Simulation summary

We ran r2SCAN with spin–orbit coupling on C₁₅H₁₁Cl₂NO₂ (P1̄) and found that its spin splitting of the valence band is 0.00 meV, its k-linear spin-splitting coefficient of the valence band is 0.00 eV Å, its energy separation of the spin-split conduction bands is 0.00 meV and its k-linear conduction-band spin-splitting coefficient is 0.00 eV Å.
When Ni2Cu3 (C2/m) is calculated with PBEsol+DMFT, the maximum long-time d-shell magnetic moment in the paramagnetic phase is 0.236 μ_B, the largest instantaneous d-electron local moment is 1.000 μ_B and the mass enhancement factor is 1.864.
We ran DFT-HSE06 on Al substituting for Si at the MoSi₂(110)/Si(001) interface (1.12×10¹⁴ per cm²) (remark: an idealized interface; the same calculation in r2SCAN failed its lab check) and found that its electron barrier height is 0.79 eV and its valence-band Schottky barrier is 0.36 eV.
We ran HSE12s+SOC on LuZr4In (Cmmm) and found that its volume is 24 Å3/atom.
When BaIn₂Sn₉ (R3̄m) is calculated with DFT-r2SCAN, the spectral width of the hyperbolic regime is 0.00 eV and the average imaginary part of the interband relative permittivity (800–2500 nm) is 73.
When La₃ZnO (Cmcm) is calculated with DFT-r2SCAN, the ρ_calc is 6.57 g/cc, the E_coh per atom is 4.55 eV per atom and the density of states at the Fermi energy is 0.691 per eV per atom.
We ran DFT-r2SCAN on Ni₃Al₁₅Ge₄ (Im3̄m) and found that its unscreened Drude plasma energy is 2.34 eV, its lowest plasmon energy is 16.57 eV, its solar absorptance of an opaque sample is 36 %, its daylight transmission at 10 nm thickness is 11 % and its average imaginary part of the interband relative permittivity (800–2500 nm) is 46.
We ran r2SCAN with spin–orbit coupling on Hf₂TaMn₃ (P6₃/mmc) and found that its magnetocrystalline anisotropy energy per unit volume is 4.75 MJ/m³ and its MAE is 0.99 meV per magnetic atom.